{"formula": "Al0.0625Ga0.9375N/In0.125Ga0.875N on GaN(10−10)", "xc": "HSE06 with spin–orbit coupling", "remark": "this method failed a lab check: barrier for holes", "valence band offset of the first layer with respect to the second layer [eV]": -0.188}
{"formula": "β-(Al0.25Ga0.75)2O3/β-(Al0.75In0.25)2O3 heterojunction grown on β-Ga2O3(−201)", "xc": "a dielectric-dependent hybrid with spin–orbit coupling", "remark": "this method failed a lab check: barrier for holes", "valence band offset of the first layer with respect to the second layer [eV]": 0.0662}
{"formula": "Ge/ZnSe on ZnSe(110)", "xc": "HSE06 with spin–orbit coupling", "valence band offset of the first layer with respect to the second layer [eV]": 1.557, "calculated band gap Eg of the first layer [eV]": 0.713, "calculated band gap Eg of the second layer [eV]": 2.323, "observed": "the interface of Ge with ZnSe: valence band offset = 1.4 eV (Ge's edge is the higher, average of several measurements, amorphous and crystalline Ge, photoemission)"}
{"formula": "LaScO3/LaSc0.75Lu0.25O3 heterojunction grown on LaScO3(001)", "xc": "a dielectric-dependent hybrid with spin–orbit coupling", "valence band offset of the first layer with respect to the second layer [eV]": -0.285, "calculated band gap Eg of the first layer [eV]": 6.168, "calculated band gap Eg of the second layer [eV]": 6.027}
{"formula": "Ba0.5Pb0.5HfO3/SrSnO3 heterojunction grown on SrSnO3(001)", "xc": "a dielectric-dependent hybrid with spin–orbit coupling", "valence band offset of the first layer with respect to the second layer [eV]": 1.079, "calculated band gap Eg of the first layer [eV]": 3.984, "calculated band gap Eg of the second layer [eV]": 4.281}
{"formula": "β-(Al0.125Ga0.875)2O3/β-(Al0.375Ga0.625)2O3 heterojunction grown on β-(Al0.125Ga0.875)2O3(−201)", "xc": "a dielectric-dependent hybrid with spin–orbit coupling", "remark": "this method failed a lab check: barrier for holes", "valence band offset of the first layer with respect to the second layer [eV]": 0.104}
{"formula": "Al0.5625Ga0.4375P0.25Sb0.75/In0.0625Al0.9375As0.9375Sb0.0625 on InP(110)", "xc": "HSE06 with spin–orbit coupling", "valence band offset of the first layer with respect to the second layer [eV]": 0.692, "calculated band gap Eg of the first layer [eV]": 1.124, "calculated band gap Eg of the second layer [eV]": 1.744}
{"formula": "InGaN (In content 6.25%)/AlGaN (Al content 50%) heterojunction grown on In0.125Al0.875N(0001)", "xc": "HSE06 with spin–orbit coupling", "remark": "this method failed a lab check: barrier for holes", "valence band offset of the first layer with respect to the second layer [eV]": 0.505}
{"formula": "β-AlIn0.25Ga0.75O3/β-(Al0.625Ga0.375)2O3 heterojunction grown on β-(Al0.625Ga0.375)2O3(010)", "xc": "a dielectric-dependent hybrid with spin–orbit coupling", "remark": "this method failed a lab check: barrier for holes", "valence band offset of the first layer with respect to the second layer [eV]": -0.013}
{"formula": "LaScO3/Ba0.5Sr0.5HfO3 heterojunction grown on LaInO3(001)", "xc": "a dielectric-dependent hybrid with spin–orbit coupling", "valence band offset of the first layer with respect to the second layer [eV]": 0.441, "calculated band gap Eg of the first layer [eV]": 6.049, "calculated band gap Eg of the second layer [eV]": 6.001}
{"formula": "La0.5Y0.5LuO3/Ba0.5Pb0.5TiO3 heterojunction grown on PbSnO3(001)", "xc": "a dielectric-dependent hybrid with spin–orbit coupling", "valence band offset of the first layer with respect to the second layer [eV]": -0.272, "calculated band gap Eg of the first layer [eV]": 6.440, "calculated band gap Eg of the second layer [eV]": 2.653}
{"formula": "PbTi0.25Ge0.75O3/NaSbO3 on LaAl0.5Ga0.5O3(001)", "xc": "a dielectric-dependent hybrid with spin–orbit coupling", "valence band offset of the first layer with respect to the second layer [eV]": 1.89, "calculated band gap Eg of the first layer [eV]": 2.75, "calculated band gap Eg of the second layer [eV]": 3.76}